Calculated properties

- Al2C in P63/mmc, no. 194: rev-vdW-DF2 frequency of the lowest Γ-point optical mode (negative values denote imaginary frequencies) 108.5 1/cm
- Y3ScZn8 in R3m, no. 160: r²SCAN optical dielectric constant (real part, 633 nm) -9.6, dielectric loss factor ε″ at 633 nm wavelength 14
- Ca2AlTiSi2O9F in P1, no. 1: r²SCAN band gap pressure coefficient 20.4 meV/GPa, theoretical volume deformation potential of the band gap aV -2.59 eV, theoretical logarithmic volume derivative of the minimum direct bandgap -2.70 eV, bulk modulus −V(∂P/∂V) 127 GPa
- La2CuSbS6 in P21/c: r²SCAN n(La 5d) per atom summed over filled states 1.7, n(La 4f) per atom summed over filled states 0.2, lanthanum 4f band centre (filled states only, Fermi level at zero) -2.01 eV, n(Cu 3d) per atom summed over filled states 9.6, copper 3d band centre (filled states only, Fermi level at zero) -2.05 eV, n(Sb 5s) per atom summed over filled states 1.5
- MnFeF5 in C2/c, no. 15: r2SCAN+U incompressibility 83 GPa
- TaVO4 in C2/m, no. 12: r2SCAN+U modulus of the vanadium nuclear quadrupole coupling e²Qq/h 9.64 MHz, frequency of the uppermost V NQR line 2.04 MHz
- Sc5O2N3 in R-3m: r²SCAN formation energy from the elements -2.67 eV/atom
- Pt2GeTe in Pmc21, no. 26: r2SCAN+rVV10 formation energy from the elements -0.27 eV/atom
- Au2(SeO3)2(SeO4) in Cmc21: HSE06 theoretical electronic band gap 2.67 eV
- La6FePd2 in P21/c, no. 14: r²SCAN La-5d N(EF) per eV per La atom 1.04, La-4f N(EF) per eV per La atom 0.10, Fe-3d N(EF) per eV per Fe atom 0.44, Pd-4d N(EF) per eV per Pd atom 0.098
- cubic ScAl3(100) on an orthorhombic SrBi2Ta2O9(100) substrate: r2SCAN+rVV10 closest atomic contact across the interface 1.79 Å, dipole-induced potential shift at the interface 0.39 eV
- a-SiO2-La2O3 (26.6 mol% La2O3, balance SiO2): r²SCAN (remark: a learned potential made the glass) theoretical E_gap (incl. tail states) 4.444 eV
- Sr2Pd3Bi5 in Cmc21, no. 36: r2SCAN+rVV10 DOS at EF with SOC 0.39 per eV per atom
- InGeTe2 in R-3m, no. 166, -1.5% biaxial strain in the (0001) plane: HSE06 frequency of the lowest Γ-point optical mode (negative values denote imaginary frequencies) 53.36 1/cm
- CsBaBi in P4/nmm, at 3 GPa: r²SCAN atomic volume 46.4 Å^3/atom
- Mo3Au2Si6 in Immm, no. 71, (0 0 1) surface plane: r²SCAN surface formation energy 1.16 J m-2